Calculated properties

Task: estimate the r2SCAN+D3(BJ) result for ReF₆ (R3̄, #148) (P = 4 GPa).
Answer: mean nearest-neighbour distance 1.833 Å, min. Re–1NN distance 1.833 Å and distance from rhenium to the furthest atom in its first coordination sphere 1.833 Å

Q: What does DFT-r2SCAN give for Fe2Pd8Al (C2/m)?
A: The average atomic basin volume of iron from Bader analysis is 10.6 Å^3, the average atomic basin volume of palladium from Bader analysis is 16.3 Å^3 and the average atomic basin volume of aluminum from Bader analysis is 7.2 Å^3.

Task: estimate the DFT-r2SCAN result for BiAgS (Pnma, #62).
Answer: volume 28.4 Å^3/atom

Q: What does DFT-r2SCAN give for AlGaHgSc (Pmmm, #47)?
A: The lowest zone-center optical phonon frequency (negative if imaginary) is 83.53 cm-1.

Task: estimate the r2SCAN+rVV10 result for Pnma Sr3GeO(010) on P2/c ScTaO4(010).
Answer: work of separation W_sep 1.30 J/m², shortest nearest-neighbor distance across the interface 1.96 Å and interface dipole potential -0.873 eV

Q: What does Stillinger-Weber (force field) give for Cd2Zn2Se3Te (Pm)?
A: The lowest zone-center optical phonon frequency (negative if imaginary) is 70.63 cm-1.

Task: estimate the DFT-r2SCAN result for Sn₃Co₂ (P6₃/mmc, #194).
Answer: Co 3d partial density of states at the Fermi level per eV per Co atom 0.44, Sn 5s partial density of states at the Fermi level per eV per Sn atom 0.027 and Sn 5p partial density of states at the Fermi level per eV per Sn atom 0.20

Q: What does r2SCAN+U shifted to the HSE06 gap give for Ra3CoNb2O9 (P-3m1)?
A: The RI at 589 nm (polarization ⊥ c) is 2.26 and the nc(589 nm) is 2.23.

Task: estimate the r2SCAN+rVV10 result for AuSiTe (C2/m, #12).
Answer: energy per unit area required to peel a layer from the bulk 25.2 meV/Å^2, E_exf per atom 77 meV/atom, E_exf (lower-energy stacking) 25.5 meV/Å^2, single-layer electronic density of states at the Fermi energy 0.32 per eV per atom and monolayer work function 4.38 eV

Task: estimate the DFT-r2SCAN result for Tutton salt Rb₂Mg(SeO₄)₂·6H₂O.
Answer: heat of formation -1.28 eV atom⁻¹

Task: estimate the r2SCAN+U result for Co₃B₇O₁₃I (R3c, #161).
Answer: TN 15 K, mean-field estimate of the ordering temperature 32 K and Curie–Weiss temperature -36 K
Measurements on Co3B7O13I (F-43c) find a Néel temperature of 38 K.

Q: What does r2SCAN+rVV10 give for P63/mmc Zr2InN(0001) on Fm-3m CaO(100)?
A: The shortest nearest-neighbor distance across the interface is 2.11 Å and the interface dipole potential is 3.33 eV.

Q: What does isotropic Eliashberg theory in r2SCAN give for Ti₄SiN₃ (P6₃/mmc, #194)?
A: The Tc (isotropic Migdal–Eliashberg) is 6.7 K.

Task: estimate the DFT-r2SCAN result for IrTi₃N (Imma, #74).
Answer: mass density 8.56 g/cc, energy above the lowest-energy combination of other phases -41 meV/atom, cohesive energy of the solid 6.50 eV atom⁻¹ and total density of states (TDOS) at EF 0.34 per eV per atom

Q: What does HSE06+SOC give for NiZrSi (Pnma, #62)?
A: The σa/τ (undoped, 300 K) is 21 ×10¹⁸ per Ω m s, the σa/τ (undoped, 600 K) is 23 ×10¹⁸ per Ω m s, the σa/τ (undoped, 900 K) is 26 ×10¹⁸ per Ω m s, the undoped conductivity σ along lattice vector b divided by scattering time τ at 300 K is 38 ×10¹⁸ per Ω m s, the undoped conductivity σ along lattice vector b divided by scattering time τ at 600 K is 42 ×10¹⁸ per Ω m s and the undoped conductivity σ along lattice vector b divided by scattering time τ at 900 K is 49 ×10¹⁸ per Ω m s.

Q: What does DFT (LDA) give for 1T-GeS₂ (P3̄m1, #164)?
A: The total-energy difference E − E_I4̄2d is 35.23 meV/atom.

Task: estimate the DFT-r2SCAN result for Zr4Ti2BSb2 (Amm2).
Answer: density of states N(E) averaged over approximately EF ± 0.2 eV 0.353 states/eV per atom

Q: What does DFT-HSE06 give for Sn8S3SeTe4 (R-3m) (on the lattice of Pb8S3SeTe4)?
A: The calculated Eg (direct) is 0.251 eV.

Q: What does DFT-r2SCAN give for a defect pair of tantalum at the hafnium position and aluminum at the hafnium position (TaHf–AlHf) in ordered Hf₀.₅Zr₀.₅O₂ (Pc, #7) (alloy in an ordered configuration) (remark: some electrons of Al_Hf–Ta_Hf(-4) may be the host's own; Al_Hf–Ta_Hf(-4) may not be converged; some electrons of Al_Hf–Ta_Hf(-5) may be the host's own; Al_Hf–Ta_Hf(-5) may not be converged)?
A: The (-4/-5) CTL above the VBM is 4.61 eV.

Task: estimate the DFT-r2SCAN result for TcK₄O₄ (C2/m, #12).
Answer: effective mass of electrons along the crystallographic b axis 6.1 m₀ and electron m* at 6° relative to the a axis 33 m₀

Task: estimate the DFT-r2SCAN result for pyrite-type GeN2 (Pa-3).
Answer: highest lattice vibrational frequency 983 cm-1, first moment of the normalized phonon density of states 539 cm-1, Debye temperature from the first moment of the phonon density of states 1033 K, width of the largest phonon bandgap 198 cm-1, zero-point energy 100.2 meV/atom and heat capacity per unit mass at constant volume and 298 K 0.441 J/g·K

Q: What does DFT-r2SCAN give for Ca2AgZn3Al4 (P-4m2)?
A: The average partial charge on calcium by Bader partitioning is 1.38 e, the average partial charge on silver by Bader partitioning is -1.41 e, the average partial charge on zinc by Bader partitioning is -1.41 e and the average partial charge on aluminum by Bader partitioning is 0.72 e.

Task: estimate the r2SCAN+rVV10 with HSE06 band edges result for P3̄m1 MgI₂ (0001)/I4₁/amd YVO₄ (100).
Answer: hole barrier from the film into the substrate 1.95 eV and electron barrier from the substrate into the film 1.63 eV

Q: What does PET-OMAD-S (machine-learned potential) give for Pb₃Mg₄Ba₄Ge (I4mm, #107)?
A: The volume is 31.8 Å^3/atom.

Q: What does MACE-MPA-0 (machine-learned potential) give for ordered AlP₀.₂As₀.₆Sb₀.₂ (Imm2, #44) (Imm2 ordering, 20% unlike pairs)?
A: The volume is 23.9 Å^3/atom.

Task: estimate the r2SCAN+rVV10 result for C₂₆H₃₈Cl₂N₂O₄Ru₂ (P1̄, #2).
Answer: electric field gradient (EFG) Vzz at nitrogen nuclei 8.58 ×10²¹ V/m², EFG asymmetry (N) 0.67, modulus of the nitrogen nuclear quadrupole coupling e²Qq/h 4.24 MHz, highest nuclear quadrupole resonance frequency of nitrogen 3.89 MHz, electric field gradient (EFG) Vzz at ruthenium nuclei 7.23 ×10²¹ V/m² and EFG asymmetry (Ru) 0.71

Q: What does DFT-r2SCAN give for CuSrP (P6₃/mmc, #194)?
A: The real relative permittivity (n² − k²) at 633 nm is 20 and the imaginary part of the dielectric function at 633 nm is 7.0.

Q: What does DFT-r2SCAN give for VRh3Pt12 (P4/mmm)?
A: The V 3d partial density of states at the Fermi level per eV per V atom is 1.58, the Rh 4d partial density of states at the Fermi level per eV per Rh atom is 1.89 and the Pt 5d partial density of states at the Fermi level per eV per Pt atom is 1.13.

Q: What does DFT-r2SCAN give for Mo₅W₆Sc (Immm, #71)?
A: The heat of formation is 0.06 eV atom⁻¹.

Task: estimate the DFT-r2SCAN result for amorphous Fe73Hf15Si12 (remark: a learned potential made the glass; some cells are partly ordered).
Answer: ρ 8.88 g/cc

Task: estimate the r2SCAN+rVV10 result for Ca₂Sb₂Te₂S₃ (P3̄m1, #164).
Answer: heat of formation -1.18 eV atom⁻¹

Q: What does r2SCAN+rVV10 give for the ordered GaTe₀.₅S₀.₅(0001) surface (P3m1, #156) (remark: from the mean of two unlike faces)?
A: The semilocal electron affinity χ = E_vac − EC is 4.02 eV and the depth of the valence band maximum below the vacuum level in semilocal DFT is 5.01 eV.